Computed values

PBEsol+D3(BJ) predicts that LiSr2PO (P4/mmm) has a cell volume V (5 atoms) of 96.53 Å³.
r2SCAN+U+rVV10 gives triclinic RbMgFe₂Br₈ (No. 1) a unit cell volume of 361.4 Å³, a number of atoms in the cell of 12 and a volume per atom of 30.12 Å³.
r2SCAN gives tetragonal CuInSiS₄ (No. 82) a unit-cell volume of 305.1 Å³ and a number of atoms in the cell of 14.
PBEsol predicts that CrB-type ScSi (No. 63) has a volume of the unit cell of 141.1 Å³ and a number of atoms in the cell of 8.
r2SCAN predicts that rhombohedral Ir₃B (No. 167) has a unit-cell volume (hexagonal axes) of 309.1 Å³, a number of formula units Z of 6 and a volume per atom of 12.88 Å³.
r2SCAN gives cubic ScMgCoPt (No. 216) a volume of the unit cell of 253.8 Å³, a number of atoms in the cell of 16 and a volume per atom of 15.86 Å³.
r2SCAN gives rhombohedral Ba₂IrCu (No. 160) a unit-cell volume (hexagonal axes) of 424.0 Å³ and a number of atoms in the cell of 12.
optB88-vdW predicts that orthorhombic Cs₂MgGe₃Se₈ (No. 19) has a unit-cell volume of 1749 Å³ and a number of atoms in the cell of 56.
r2SCAN predicts that orthorhombic Ti₂MoWGe₄Si₄ (No. 21) has a cell volume of 349.8 Å³, a number of formula units Z of 2 and a volume per atom of 14.57 Å³.
r2SCAN gives BaLa (P-3m1) a unit cell volume of 194.2 Å³, a number of atoms in the cell of 4 and a volume per atom of 48.56 Å³.
PET-MAD-S 1.6 (machine-learned potential) predicts that cubic AgAs₃ (No. 221) has a unit-cell volume (4 atoms) of 76.21 Å³.
r2SCAN predicts that tetragonal LaGa₂Sb (No. 123) has a volume of the unit cell (Z = 1) of 96.96 Å³ and a volume per atom of 24.24 Å³.
r2SCAN gives tetragonal Sr₂MgCrO₆ (No. 87) a cell volume V of 229.6 Å³ and a number of atoms in the cell of 20.
r2SCAN gives Li2CePt2As2 (R-3m) a volume of the conventional unit cell (hexagonal axes, 21 atoms) of 376.3 Å³.
SevenNet-l3i5 (machine-learned potential) gives cubic CsPbCl3 (Pm-3m) a cell volume of 188.9 Å³, a number of formula units Z of 1 and a volume per atom of 37.78 Å³.
r2SCAN gives monoclinic Zr₄PdCu₃ (No. 8) a cell volume of 284.8 Å³ and a number of formula units Z of 2.